Computed values

Q: What does r2SCAN give for Sr2Rh in Pnma?
A: The Sr-4d N(E_F) per eV per Sr atom is 0.45 and the Rh-4d N(E_F) per eV per Rh atom is 0.33.

Task: estimate the PBE0 result for Hf on Zr's site next to Mg on Zr's site in monoclinic ZrO2 in P21/c (remark: the host may rearrange around Hf_Zr–Mg_Zr(+1)).
Answer: (+/0) CTL above the VBM 1.05 eV

Task: estimate the HSE06 result for the (11-20) surface of Cu2FeAlO4 in #164 (5.6 Å film).
Answer: magnetic moment 0.62 μB per atom

Q: What does r²SCAN+rVV10 give for Zr2HfNbSe8 in #12 (+2% biaxial strain in the (100) plane)?
A: The lowest optical phonon frequency at Γ (imaginary shown as negative) is 58.65 cm-1.

Q: What does r²SCAN+rVV10 give for a statistically disordered mixed crystal of Cu2HgSnTe0.4S3.6 in #121?
A: The ΔH_f is -0.35 eV atom⁻¹.

Q: What does r2SCAN give for Sr2PdAlO6 in R-3m?
A: The Al–O nearest-neighbor distance is 1.87 Å, the Pd–O nearest-neighbor distance is 1.96 Å and the Sr–O nearest-neighbor distance is 2.68 Å.

Task: estimate the r2SCAN result for LaMg4Rh in #51.
Answer: ΔH_f -0.34 eV atom⁻¹

Task: estimate the r²SCAN+rVV10 result for GeS in P63mc.
Answer: vibrational free energy at 50 K 34 meV/atom, vibrational free energy at 100 K 29 meV/atom, vibrational free energy at 298 K -22 meV/atom, vibrational free energy at 600 K -158 meV/atom and vibrational free energy at 1000 K -397 meV/atom

Task: estimate the HSE06 + SOC result for BaCuN in #15.
Answer: carrier concentration n = p in the undoped material at 300 K 2.5e+14 cm⁻³, carrier concentration n = p in the undoped material at 600 K 1.8e+17 cm⁻³ and carrier concentration n = p in the undoped material at 900 K 2.3e+18 cm⁻³

Task: estimate the r2SCAN result for K4RuO4 in I4/m.
Answer: bandgap pressure coefficient α_P 8.0 meV/GPa, calculated dE_g/d ln V -0.27 eV, calculated dE_g^dir/d ln V -0.34 eV, logarithmic volume derivative of the magnetic moment 0.09 and bulk modulus of elasticity 33.8 GPa

Task: estimate the r²SCAN+U result for K2MnCl4·2H2O in I-42m.
Answer: O–H nearest-neighbor distance 0.97 Å, Mn–O nearest-neighbor distance 2.18 Å, H–Cl nearest-neighbor distance 2.29 Å and K–Cl nearest-neighbor distance 3.29 Å

Task: estimate the r²SCAN+rVV10 result for Pmmm KAuO2(001) on R-3m Ba3As2O8(01-15).
Answer: work of separation 0.21 J/m², shortest distance across the interface 2.96 Å and potential step due to the interface dipole -0.25 eV

Task: estimate the r²SCAN0 result for HfRh in Pm-3m.
Answer: Debye temperature 314 K
In experiments on HfRh (phase not stated), the Debye temperature is 270 K (calorimetric, annealed 3 h at 1600 C).

Task: estimate the r²SCAN+rVV10 with HSE06 band edges result for a N-for-Se substitution (N_{Se}) in Ba3InSe4Br in #140.
Answer: (3+/2+) CTL above the VBM 0.33 eV, (3+/2+) CTL below the CBM 2.82 eV, (2+/+) CTL above the VBM 0.54 eV, (2+/+) CTL below the CBM 2.60 eV, (+/0) CTL above the VBM 1.10 eV and (+/0) CTL below the CBM 2.04 eV

Q: What does HSE06 + SOC give for electrons in GaSbO4 in Cmmm?
A: The S (900 K, doping 1e+18 cm⁻³) is -462 uV/K, the S (900 K, doping 1e+19 cm⁻³) is -268 uV/K and the S (900 K, doping 1e+20 cm⁻³) is -104 uV/K.

Q: What does r2SCAN give for HoAl2 in Fd-3m?
A: The superconducting gap Δ neglecting 4f magnetic moments is 0.095 meV, the London penetration depth λ_L without 4f magnetic moments is 62 nm, the coherence length ξ neglecting 4f moments is 620 nm, the electronic specific heat coefficient γ including electron-phonon enhancement is 6.6 mJ/(K² mol of formula units), the N_↑(E_F) + N_↓(E_F) is 0.65 per eV per atom and the Drude plasma frequency is 3.8 eV.

Task: estimate the r2SCAN result for RuGe2 in #12.
Answer: Ru 4d electron count per atom (filled states) 7.4, centroid of the occupied Ru 4d PDOS (E_VBM = 0) -2.70 eV, Ge 4s electron count per atom (filled states) 1.4, centroid of the occupied Ge 4s PDOS (E_VBM = 0) -8.71 eV, Ge 4p electron count per atom (filled states) 2.5 and centroid of the occupied Ge 4p PDOS (E_VBM = 0) -4.01 eV

Q: What does r2SCAN give for Cs2ZnF4 in #139?
A: The density of states effective mass for electrons is 0.47 m₀, the conduction-band effective DOS at 300 K is 8e+18 cm⁻³, the energy separation between the two lowest conduction bands is 1.40 eV, the m_h is 4.0 m₀, the effective hole mass for density of states calculations is 19 m₀ and the effective density of states for holes at T = 300 K is 2.1e+21 cm⁻³.

Task: estimate the r²SCAN+rVV10 result for Ag2AmBr8 in #12.
Answer: calculated band gap 0.22 eV

Q: What does r²SCAN + SOC give for electrons in Ba3(PSe4)(PO4) in P-1?
A: The peak relaxation-time-normalized power factor at 300 K is 7.2 ×10¹⁰ W/(m K² s), the peak relaxation-time-normalized power factor at 600 K is 14 ×10¹⁰ W/(m K² s) and the peak relaxation-time-normalized power factor at 900 K is 18 ×10¹⁰ W/(m K² s).

Q: What does r²SCAN+rVV10 give for the AlF3 (10−10)/Fe (110) interface?
A: The equilibrium interface separation d_eq is 2.01 Å.

Task: estimate the r2SCAN result for RbSr2F6 in Fmmm.
Answer: Sr-4d N(E_F) per eV per Sr atom 0.006 and F-2p N(E_F) per eV per F atom 0.37

Task: estimate the r²SCAN+U+rVV10 result for LuCuO3 in Pbcm.
Answer: mean atomic volume 11.4 A^3/atom

Task: estimate the r2SCAN result for TiFe3 in Fm-3m.
Answer: magnetisation μ_0M 1.27 T and Fermi-level spin polarization -50 %

Task: estimate the HISS+SOC result for CaLaZnSbO6 in #8 (remark: without LO-TO splitting).
Answer: ω_max(Γ) 769 cm-1

Task: estimate the r2SCAN result for Sr2PN3 in #64.
Answer: optical permittivity ε_opt 4.76, ionic dielectric constant 10.3, refractive index (RI) 2.18, optical birefringence 0.047, normal-incidence reflectivity from ε_∞ 0.138 and high-frequency polarizability α_∞ 11.5 Å³ per formula unit

Q: What does SG4 give for Cu2SnO2 in #15 (remark: doubtful: the gap is so narrow that the bands may be inverted)?
A: The directionally averaged hole effective mass (harmonic mean) is 0.799 m₀.

Task: estimate the r2SCAN result for the (10-10) surface of Nb3O in #167.
Answer: surface energy per unit area 2.11 J/m²

Task: estimate the HSE06 result for BaPd2Cd in Pmmn.
Answer: calculated band gap 0.00 eV

Q: What does r2SCAN give for Sc12AgAl3 in #123?
A: The magnetisation μ_0M is 0.22 T and the Fermi-level spin polarization is 56 %.

Task: estimate the r2SCAN result for Mn2Pt9Sn in #123.
Answer: mean atoms-in-molecules (AIM) charge on Mn 1.13 e, mean atoms-in-molecules (AIM) charge on Pt -0.39 e and mean atoms-in-molecules (AIM) charge on Sn 1.24 e

Q: What does r²SCAN + SOC give for SrAsS3 in #1?
A: The energy separation of the spin-split valence bands is 5 meV and the SOC-induced conduction-band spin splitting is 12 meV.